Within r²SCAN+SOC, Ga2Te2Se (space group Cc, no. 9) is found to have a n_i(600 K) of 1.1e+14 per cm³ and a n_i(900 K) of 2.3e+16 per cm³.